optB88-vdW run on CaHOBr in P6₃mc finished: unit-cell volume = 138.6 Å³, number of atoms in the cell = 8, volume per atom = 17.32 Å³
r²SCAN run on AlCuLa in P6̄2m finished: unit-cell volume = 192.4 Å³, number of atoms in the cell = 9
r2SCAN+rVV10 run on NiCuS₆ in P2₁2₁2 finished: unit-cell volume (16 atoms) = 271.0 Å³, volume per atom = 16.94 Å³
r²SCAN run on Ti₃WZr₂ in R3̄m finished: unit-cell volume (hexagonal axes, 18 atoms) = 341.7 Å³
optB88-vdW run on HgMgS₂ in Cm finished: unit-cell volume = 182.1 Å³, number of formula units Z = 2
r2SCAN+rVV10 run on Cs3La2YTe6 in C2/m finished: unit-cell volume = 997.0 Å³, number of formula units Z = 2
HSE06 run on Ga₂In₂P₃As in Fmm2 finished: unit-cell volume (32 atoms) = 754.4 Å³
PET-OMAD-S (machine-learned potential) run on rock-salt BaTe in Fm3̄m finished: unit-cell volume = 334.9 Å³, number of formula units Z = 4
r²SCAN run on Cr₂MoV₃ in P4/mmm finished: unit-cell volume = 79.74 Å³, number of atoms in the cell = 6
rVV10 run on PtSn₄S₉Se in Cm finished: unit-cell volume = 694.8 Å³, number of atoms in the cell = 30
r2SCAN+U+rVV10 run on Mn₂Cs₃F₉ in C2 finished: unit-cell volume (28 atoms) = 508.8 Å³
r²SCAN run on GaIr₃ in P4/mmm finished: unit-cell volume = 56.59 Å³, number of atoms in the cell = 4
HSE06 run on AuTa in Cmcm finished: unit-cell volume = 139.3 Å³, number of atoms in the cell = 8
EAM (force field) run on Cu₄Ag in P4/nmm finished: unit-cell volume = 129.1 Å³, number of atoms in the cell = 10, volume per atom = 12.91 Å³
r²SCAN run on Sr₇Ba in Fm3̄m finished: unit-cell volume (32 atoms) = 1875 Å³, volume per atom = 58.58 Å³
r²SCAN run on VNb₃C₄ in Cmmm finished: unit-cell volume (Z = 2) = 172.5 Å³
BLYP run on Ca2AgAl7 in P4mm finished: unit-cell volume = 220.8 Å³, number of atoms in the cell = 10
r2SCAN+rVV10 run on RbSnBr3 in Pnma finished: unit-cell volume (Z = 4) = 714.8 Å³
r²SCAN run on ZnCo₃La₆ in P2₁/m finished: unit-cell volume (Z = 2) = 558.2 Å³
r2SCAN+rVV10 run on 2H-GaCuO₂ finished: unit-cell volume = 86.32 Å³, number of atoms in the cell = 8
PBEsol run on CuSbTe in Pnma finished: unit-cell volume (Z = 4) = 332.2 Å³
r²SCAN run on TcV₂Si in F4̄3m finished: unit-cell volume = 212.2 Å³, number of atoms in the cell = 16
r2SCAN0 run on cubic La₂O₃ in Ia3̄ finished: unit-cell volume (80 atoms) = 1460 Å³
r2SCAN+SOC run on PtNb in Amm2 finished: unit-cell volume (12 atoms) = 198.7 Å³
AM05 run on Sc2SnSe in R-3m finished: unit-cell volume (hexagonal axes) = 259.8 Å³, number of formula units Z = 3
PBEsol run on Cu₃PdNi₂P₆ in R3̄ finished: unit-cell volume (hexagonal axes, 36 atoms) = 489.9 Å³, volume per atom = 13.61 Å³
PBE run on InH2Cl in P6/mmm finished: unit-cell volume (4 atoms) = 62.33 Å³
HSE06 run on La₂BaO₄ in Pnma finished: unit-cell volume (28 atoms) = 500.6 Å³
r2SCAN+rVV10 run on SnPb₃ in P6₃/mmc finished: unit-cell volume (8 atoms) = 235.4 Å³
r2SCAN+U run on Sr2NbMoO6 in Fm-3m finished: unit-cell volume (40 atoms) = 530.0 Å³, volume per atom = 13.25 Å³
PET-MAD-S 1.6 (machine-learned potential) run on TaGe in I4₁/amd (remark: doubtful: it relaxed to a cell whose proportions differ from the given one's by over 8%) finished: unit-cell volume = 133.2 Å³, number of formula units Z = 4, volume per atom = 16.66 Å³
r2SCAN+rVV10 run on Zn₂Ge₃Te₅ in R3m finished: unit-cell volume (hexagonal axes, 30 atoms) = 830.7 Å³, volume per atom = 27.69 Å³